Within r2SCAN+D3(BJ)-ATM, rhombohedral Al₃GaBAs₅ (R3m, #160) ((0001) biaxial strain, ε = -0.75%) is found to have a strain energy per atom of 1.338 meV/atom and a half-trace of the in-plane stress tensor (compression negative) of -1.387 GPa.
Within r2SCAN, monoclinic Cu₂SiS₃ (Cc, #9) ((001) biaxial strain, ε = +1.5%) is found to have a strain energy per atom of 4.253 meV/atom and a half-trace of the in-plane stress tensor (compression negative) of 2.559 GPa.
trigonal AlGaInAs₃ (P3m1, #156) (+3% strain applied along the [0001] axis) was studied in r2SCAN+D3(BJ), where its strain energy per atom equals 8.446 meV/atom and its σ (uniaxial, tension positive) equals 3.773 GPa.
monoclinic NiP₂ (+3% biaxial strain parallel to (010), zero out-of-plane strain) was studied in vdW-DF-cx, where its strain energy per atom equals 22.62 meV/atom and its half-trace of the in-plane stress tensor (compression negative) equals 7.766 GPa.
tetragonal Pd₃Cr (I4/mmm, #139) (-2.4% biaxial strain parallel to (001), zero out-of-plane strain) was studied in rMS-RPBEl (remark: doubtful), where its strain energy per atom equals 20.09 meV/atom and its half-trace of the in-plane stress tensor (compression negative) equals -9.774 GPa.
Within WC, L12-ordered CuAu₃ ([110]–[001] shear strain: +1.2%) is found to have a strain energy per atom of 0.264 meV/atom and a shearing stress of 0.505 GPa.
rhombohedral Zn₄CdSe₂Te₃ (R3m, #160) (+2% strain applied along the [11̄00] axis) was studied in PBEsol, where its strain energy per atom equals 1.987 meV/atom and its σ (uniaxial, tension positive) equals 1.196 GPa.
Within PBEsol, elpasolite AlLiK₂H₆ ((001) biaxial strain, ε = -0.8%) is found to have a strain energy per atom of 0.290 meV/atom and a half-trace of the in-plane stress tensor (compression negative) of -0.515 GPa.
Within LDA, orthorhombic HfO₃ (Cmcm, #63) ((010) biaxial strain, ε = +1%) is found to have a strain energy per atom of 2.326 meV/atom and a half-trace of the in-plane stress tensor (compression negative) of 3.330 GPa.
Within MACE-MPA-0 (machine-learned potential), trigonal TiMg₂O₄ (P3̄m1, #164) ([11̄00]–[0001] shear strain: +3%) is found to have a strain energy per atom of 1.200 meV/atom and a shearing stress of 1.115 GPa.
Within r2SCAN, rhombohedral Hg₄SSe₂Te (R3m, #160) ((101̄0) biaxial strain, ε = -0.75%) is found to have a strain energy per atom of 0.599 meV/atom and a half-trace of the in-plane stress tensor (compression negative) of -0.442 GPa.
orthorhombic Au₄RbKCs₂Se₄ (Imm2, #44) (-2% strain applied along the [100] axis) was studied in r2SCAN, where its strain energy per atom equals 1.734 meV/atom and its σ (uniaxial, tension positive) equals -0.832 GPa.